Computed values

Formula & Method & Remark & Result \\
\hline
melt-quenched amorphous Se61Ge25As14 & r2SCAN+rVV10 & a learned potential made the glass & harmonic vibrational heat capacity per unit mass at 500 K 0.318 J g⁻¹ K⁻¹; harmonic vibrational heat capacity per unit mass at 600 K 0.320 J g⁻¹ K⁻¹ \\
melt-quenched amorphous Al0.7B0.25Zr0.05O1.05N0.31 & r2SCAN+rVV10 & a learned potential made the glass & harmonic vibrational heat capacity per unit mass at 100 K 0.220 J g⁻¹ K⁻¹; harmonic vibrational heat capacity per unit mass at 150 K 0.384 J g⁻¹ K⁻¹; harmonic vibrational heat capacity per unit mass at 200 K 0.531 J g⁻¹ K⁻¹; harmonic vibrational heat capacity per unit mass at 250 K 0.655 J g⁻¹ K⁻¹; harmonic vibrational heat capacity per unit mass at 300 K 0.756 J g⁻¹ K⁻¹; harmonic vibrational heat capacity per unit mass at 400 K 0.902 J g⁻¹ K⁻¹ \\
melt-quenched amorphous Si0.62Sr0.38O0.86N0.51 & r2SCAN+rVV10 & a learned potential made the glass & harmonic vibrational heat capacity per unit mass at 500 K 0.683 J g⁻¹ K⁻¹; harmonic vibrational heat capacity per unit mass at 600 K 0.719 J g⁻¹ K⁻¹ \\
melt-quenched amorphous La2O3-SiO2 (molar ratio 40.8:59.2) & r2SCAN+rVV10 & a learned potential made the glass & harmonic vibrational heat capacity per unit mass at 100 K 0.192 J g⁻¹ K⁻¹; harmonic vibrational heat capacity per unit mass at 150 K 0.272 J g⁻¹ K⁻¹; harmonic vibrational heat capacity per unit mass at 200 K 0.331 J g⁻¹ K⁻¹; harmonic vibrational heat capacity per unit mass at 250 K 0.376 J g⁻¹ K⁻¹; harmonic vibrational heat capacity per unit mass at 300 K 0.410 J g⁻¹ K⁻¹; harmonic vibrational heat capacity per unit mass at 400 K 0.458 J g⁻¹ K⁻¹ \\
melt-quenched amorphous HfO2-Al2O3 (molar ratio 78:22) & r2SCAN+rVV10 & a learned potential made the glass & harmonic vibrational heat capacity per unit mass at 500 K 0.401 J g⁻¹ K⁻¹; harmonic vibrational heat capacity per unit mass at 600 K 0.416 J g⁻¹ K⁻¹ \\
melt-quenched amorphous SiO2-CaO (molar ratio 92:8) & r2SCAN+rVV10 & a learned potential made the glass & harmonic vibrational heat capacity per unit mass at 100 K 0.266 J g⁻¹ K⁻¹; harmonic vibrational heat capacity per unit mass at 150 K 0.415 J g⁻¹ K⁻¹; harmonic vibrational heat capacity per unit mass at 200 K 0.541 J g⁻¹ K⁻¹; harmonic vibrational heat capacity per unit mass at 250 K 0.645 J g⁻¹ K⁻¹; harmonic vibrational heat capacity per unit mass at 300 K 0.733 J g⁻¹ K⁻¹; harmonic vibrational heat capacity per unit mass at 400 K 0.867 J g⁻¹ K⁻¹ \\
amorphous Co66B18Hf16 & r2SCAN & a learned potential made the glass & harmonic vibrational heat capacity per unit mass at 100 K 0.179 J g⁻¹ K⁻¹; harmonic vibrational heat capacity per unit mass at 150 K 0.241 J g⁻¹ K⁻¹; harmonic vibrational heat capacity per unit mass at 200 K 0.277 J g⁻¹ K⁻¹; harmonic vibrational heat capacity per unit mass at 250 K 0.300 J g⁻¹ K⁻¹; harmonic vibrational heat capacity per unit mass at 300 K 0.315 J g⁻¹ K⁻¹; harmonic vibrational heat capacity per unit mass at 400 K 0.332 J g⁻¹ K⁻¹ \\
melt-quenched amorphous B2O3-Al2O3 (molar ratio 60:40) & r2SCAN+rVV10 & a learned potential made the glass & harmonic vibrational heat capacity per unit mass at 500 K 1.13 J g⁻¹ K⁻¹; harmonic vibrational heat capacity per unit mass at 600 K 1.22 J g⁻¹ K⁻¹ \\
amorphous Sb32Si7Te61 & r2SCAN+rVV10 & a learned potential made the glass & harmonic vibrational heat capacity per unit mass at 500 K 0.208 J g⁻¹ K⁻¹; harmonic vibrational heat capacity per unit mass at 600 K 0.208 J g⁻¹ K⁻¹ \\
melt-quenched amorphous TiO2-ZrO2-PbO (molar ratio 57:23:20) & r2SCAN+rVV10 & a learned potential made the glass & harmonic vibrational heat capacity per unit mass at 100 K 0.185 J g⁻¹ K⁻¹; harmonic vibrational heat capacity per unit mass at 150 K 0.279 J g⁻¹ K⁻¹; harmonic vibrational heat capacity per unit mass at 200 K 0.353 J g⁻¹ K⁻¹; harmonic vibrational heat capacity per unit mass at 250 K 0.407 J g⁻¹ K⁻¹; harmonic vibrational heat capacity per unit mass at 300 K 0.447 J g⁻¹ K⁻¹; harmonic vibrational heat capacity per unit mass at 400 K 0.498 J g⁻¹ K⁻¹ \\
melt-quenched amorphous As40S50Se10 & r2SCAN+rVV10 & a learned potential made the glass & harmonic vibrational heat capacity per unit mass at 500 K 0.447 J g⁻¹ K⁻¹; harmonic vibrational heat capacity per unit mass at 600 K 0.452 J g⁻¹ K⁻¹ \\
amorphous Hf76Al18La6 oxynitride with 24% N & r2SCAN+rVV10 & a learned potential made the glass & harmonic vibrational heat capacity per unit mass at 500 K 0.339 J g⁻¹ K⁻¹; harmonic vibrational heat capacity per unit mass at 600 K 0.351 J g⁻¹ K⁻¹ \\
melt-quenched amorphous Se57Ge26Sb17 & r2SCAN+rVV10 & a learned potential made the glass & harmonic vibrational heat capacity per unit mass at 500 K 0.290 J g⁻¹ K⁻¹; harmonic vibrational heat capacity per unit mass at 600 K 0.291 J g⁻¹ K⁻¹ \\
melt-quenched amorphous Te79Se16Ge5 & r2SCAN+rVV10 & a learned potential made the glass & harmonic vibrational heat capacity per unit mass at 500 K 0.211 J g⁻¹ K⁻¹; harmonic vibrational heat capacity per unit mass at 600 K 0.212 J g⁻¹ K⁻¹ \\
melt-quenched amorphous Li37.5P12.5S50 & r2SCAN+rVV10 & a learned potential made the glass & harmonic vibrational heat capacity per unit mass at 100 K 0.475 J g⁻¹ K⁻¹; harmonic vibrational heat capacity per unit mass at 150 K 0.673 J g⁻¹ K⁻¹; harmonic vibrational heat capacity per unit mass at 200 K 0.803 J g⁻¹ K⁻¹; harmonic vibrational heat capacity per unit mass at 250 K 0.888 J g⁻¹ K⁻¹; harmonic vibrational heat capacity per unit mass at 300 K 0.943 J g⁻¹ K⁻¹; harmonic vibrational heat capacity per unit mass at 400 K 1.01 J g⁻¹ K⁻¹ \\
a-Hf58Cu42 & r2SCAN & a learned potential made the glass & harmonic vibrational heat capacity per unit mass at 100 K 0.144 J g⁻¹ K⁻¹; harmonic vibrational heat capacity per unit mass at 150 K 0.167 J g⁻¹ K⁻¹; harmonic vibrational heat capacity per unit mass at 200 K 0.177 J g⁻¹ K⁻¹; harmonic vibrational heat capacity per unit mass at 250 K 0.182 J g⁻¹ K⁻¹; harmonic vibrational heat capacity per unit mass at 300 K 0.185 J g⁻¹ K⁻¹; harmonic vibrational heat capacity per unit mass at 400 K 0.188 J g⁻¹ K⁻¹ \\